Calculated properties

Formula  Symmetry  Functional  Remark  Result
Pd7InSe2  I4/mmm  r2SCAN  -  energy above hull (E_hull) 58 meV atom⁻¹; cohesive energy of the solid 3.93 eV/atom; total DOS at the Fermi energy 0.57 per eV per atom; γ_band 13.4 mJ/(mol K²); calculated density 9.98 g/cm3
tetragonal Ti-Ta-Au compound TiTaAu  P4/nmm, No. 129  PBEsol+DMFT  doubtful: differences from other cells or methods may come from unequal k-meshes, smearings or other settings  Sommerfeld coefficient 6.897 mJ/(mol K²)
tetragonal Y-Mg compound Y5Mg  P4/mmm, No. 123  r2SCAN  -  energy above hull (E_hull) 34 meV atom⁻¹; cohesive energy of the solid 3.72 eV/atom; total DOS at the Fermi energy 1.03 per eV per atom; γ_band 14.58 mJ/(mol K²); calculated density 4.12 g/cm3
RaHfO3  Pm-3m  r2SCAN, harmonic  -  high-to-low edge ratio of the lowest-lying vibrational band gap at the r2SCAN level (1 if no gap opens) 1.21; zero-point energy (ZPE) calculated with r2SCAN 51.4 meV atom⁻¹; vib. entropy (298 K, r2SCAN) 129.0 J/(mol K); r2SCAN phonon frequency for octahedral tilting (imaginary values given as negative) 149 cm^-1